Calculations on BeGeAs2 (I-42d) (temperature: 300) with Boltzmann equation in r2SCAN yield a directionally averaged lattice contribution to the thermal conductivity at 300 K (DFT, r2SCAN) of 45.9 W m-1 K-1, a 300 K lattice thermal conductivity (LTC) in the lowest-κ direction from r2SCAN Boltzmann transport calculations of 45.24 W m-1 K-1, a ratio of maximum to minimum directional lattice thermal conductivity at 300 K from the Boltzmann transport equation with the r2SCAN functional of 1.02, a mean ratio of phonon line width to phonon frequency at 300 K (DFT-BTE, r2SCAN) of 0.24 % and a relative coherence contribution to the lattice thermal conductivity at 300 K (BTE, r2SCAN) of 0.30 %.
Calculations on SrHfGe2O7 (C2) (at 300 K) with r2SCAN yield a phonon frequency below which 50% of the heat is carried of 55 cm⁻¹ and a phonon frequency below which 90% of the heat is carried of 234 cm⁻¹.
With r2SCAN+rVV10, we obtain for amorphous Si37As33Se30 (remark: a learned potential made the glass) a density (d) of 3.720 g/cm3, a modulus of elasticity of 33.174 GPa, a mean number of nearest neighbours of 3.057, an avg. bond length of 2.368 Å and an energy of formation of -0.114 eV/atom.
Calculations on cubic hafnium(IV) nitride (I-43d) with BLYP yield an elastic stiffness coefficient c33 of 222 GPa, an elastic stiffness coefficient c44 of 33.9 GPa and an elastic stiffness coefficient c66 of 33.9 GPa.